LAK run on Sr2AlO4 (I4/mmm) finished: unit cell volume (14 atoms) = 183.3 Å³, volume per atom = 13.09 Å³
DFT (PBE) run on SrHfO2F2 (R3m, No. 160) finished: unit cell volume (hexagonal axes) = 244.8 Å³, number of atoms in the cell = 18
PW91 run on HfZrO4 (Pmmn) finished: unit cell volume = 136.9 Å³, number of atoms in the cell = 12
DFT (r2SCAN) run on HfO2 (Pbca, No. 61) finished: volume of the unit cell (Z = 8) = 277.1 Å³
r2SCAN+rVV10 run on C8H16N2O8S2 (P-1, No. 2) finished: cell volume = 316.8 Å³, number of formula units Z = 1, volume per atom = 8.800 Å³
DFT (r2SCAN) run on IrPdGe (P-62m) finished: volume of the conventional unit cell = 135.5 Å³, number of formula units Z = 3
PET-OMat-S+D3(BJ) (machine-learned potential) run on CdGa4Bi4Se (R3m, No. 160) finished: unit cell volume (hexagonal axes) = 951.5 Å³, number of atoms in the cell = 30
PET-OMat-S (machine-learned potential) run on Ba2SrS3 (P-3m1, No. 164) finished: unit cell volume = 190.0 Å³, number of atoms in the cell = 6
DFT (r2SCAN) run on BeCd3Te4 (P-43m) finished: unit cell volume = 253.4 Å³, number of formula units Z = 1, volume per atom = 31.68 Å³
r2SCAN0 run on KF (Fm-3m, No. 225) finished: unit cell volume (Z = 4) = 148.6 Å³
PET-OMat-S (machine-learned potential) run on PdAg3 (Cmmm, No. 65) finished: unit cell volume (Z = 2) = 136.4 Å³
DFT (PBEsol) run on Co3GeSi4 (R3, No. 146) finished: unit cell volume (hexagonal axes, Z = 3) = 287.8 Å³
r2SCAN-L run on AgScSiSe4 (I-4, No. 82) finished: unit cell volume (14 atoms) = 365.9 Å³
DFT (r2SCAN) run on HoPd2Ge (Pnma) finished: unit cell volume = 287.4 Å³, number of formula units Z = 4
DFT (PBE) run on wurtzite GeC (P63mc) finished: volume of the conventional unit cell (4 atoms) = 48.80 Å³
CHGNet 0.3.0 (machine-learned potential) run on FeCoSi (Pnma) finished: volume of the conventional unit cell (12 atoms) = 128.9 Å³
hybrid DFT (HSE06) run on BaLa2O2 (I4/mmm, No. 139) finished: volume of the conventional unit cell (10 atoms) = 346.7 Å³
DFT (r2SCAN) run on U3N5 (P21/c, No. 14) finished: unit cell volume (Z = 4) = 454.4 Å³
DFT (r2SCAN) run on V3Cr3Si2 (R32) finished: volume of the conventional unit cell (hexagonal axes, 24 atoms) = 286.5 Å³
WC run on Mo3Ti4N7 (C2/m, No. 12) finished: unit-cell volume = 270.7 Å³, number of formula units Z = 2
DFT (PBEsol) run on Ag2CuAl (P3m1, No. 156) finished: cell volume V = 60.32 Å³, number of formula units Z = 1, volume per atom = 15.08 Å³
mBEEF run on Ga3In2P4Sb (Imm2, No. 44) finished: conventional cell volume = 481.3 Å³, number of formula units Z = 2, volume per atom = 24.07 Å³
SevenNet-0 (machine-learned potential) run on Nd2BiO2 (I4/mmm) finished: conventional cell volume (10 atoms) = 228.4 Å³
PET-OMat-S (machine-learned potential) run on Fe2Co3Pt3 (P4mm, No. 99) finished: unit-cell volume = 104.1 Å³, number of atoms in the cell = 8